According to DFT-r2SCAN, SrZrPt2Ga2 (P-3m1) has a mean atomic volume of 20.9 A^3/atom. At the DFT-r2SCAN level, Sc$_4$AlGeN$_2$ (P$\bar{6}$m2) shows an unscreened Drude plasma energy of 3.91 eV, a minimum unscreened plasma energy over polarizations of 1.30 eV, an energy of the lowest-lying plasmon of 13.67 eV, an α$_s$ (opaque sample) of 46 %, a daylight transmittance of a 10 nm film of 36 % and a width of the energy range where the principal components of Re ε differ in sign of 0.00 eV. According to r2SCAN+rVV10 and r2SCAN, defect chalcopyrite mercury selenogallate has a ν of the strongest IR band of 234 cm-1, an IR intensity of the most intense mode of 511 km/mol, a combined IR intensity of all vibrational modes of 1380 km/mol and a highest longitudinal-optic (LO) polar mode frequency of 274 cm-1. According to DFT-r2SCAN, Zr3C (R-3m) (remark: metallic, and in good metals electrons carry most of the heat) has an electronic part of the thermal conductivity at 300 K derived from the electrical resistivity via the W–F law of 13 W m⁻¹ K⁻¹, a Pugh's ductility index (B/G) of 2.46, a longitudinal wave velocity of 5.30 km/s, a speed of sound (transverse waves) of 2.72 km/s, a Debye velocity of 3.05 km/s, a T$_{Debye}$ of 341 K and a minimal lattice thermal conductivity (k$_{min}$) of 0.84 W m⁻¹ K⁻¹.